With r2SCAN+rVV10, we obtain for C₁₄H₁₁DyN₂O₁₁ (space group P-1, triclinic) a bulk modulus B_0 of 29 GPa.
With r2SCAN+rVV10, we obtain for an YMg(110)/Ti₂AlC(0001) junction, coincidence cell 2 a work of separation per unit area of 2.95 J m⁻², a shortest interfacial contact distance of 3.00 angstrom and a ΔΦ (YMg relative to Ti₂AlC) of -1.06 eV.